formula	space group	theory	result
hexagonal diamond Si	P63/mmc	LDA	unit cell volume (4 atoms) 78.41 Å³
HfCo	Cmcm	r2SCAN	conventional cell volume (Z = 8) 253.3 Å³
USi2	I41/amd	r2SCAN	volume of the unit cell (Z = 4) 223.3 Å³; volume per atom 18.61 Å³
TiSnO4	Cmmm	HSE06	unit cell volume (Z = 2) 133.8 Å³
TaWCSi	Pmm2	PBEsol	conventional cell volume 53.44 Å³; number of formula units Z 1; volume per atom 13.36 Å³
AlCuNd	P-62m	r2SCAN	volume of the unit cell 184.0 Å³; number of atoms in the cell 9
zinc-blende GaAs	-	PBE+D2	unit-cell volume 178.3 Å³; number of formula units Z 4
Na2LiRu2P2	I4/mmm	r2SCAN	cell volume V (Z = 2) 267.5 Å³
CoMnSi	P63/mmc	PET-OMat-S (machine-learned potential)	cell volume V 68.00 Å³; number of atoms in the cell 6; volume per atom 11.33 Å³
SnMgGe2O4	Amm2	rVV10	cell volume (Z = 2) 265.7 Å³
Mn3SbO6	P1	r²SCAN+U	volume of the conventional unit cell (10 atoms) 115.0 Å³; volume per atom 11.50 Å³
C28H18N2O2	P21/c	r²SCAN+D3(BJ)	cell volume 919.5 Å³; number of formula units Z 2
CdHg2ZnTe4	Pmm2	MACE-MPA-0+D3(BJ) (machine-learned potential)	unit-cell volume 267.5 Å³; number of formula units Z 1; volume per atom 33.43 Å³
C12H12Cl4N2Pd	P-1	rVV10	unit cell volume (Z = 1) 356.0 Å³
TaBa3NaO6	R-3c	HSE06	unit cell volume (hexagonal axes) 1093 Å³; number of formula units Z 6; volume per atom 16.56 Å³
Ga3CuP2S2	Pmn21	r2SCAN	cell volume (Z = 2) 312.3 Å³; volume per atom 19.52 Å³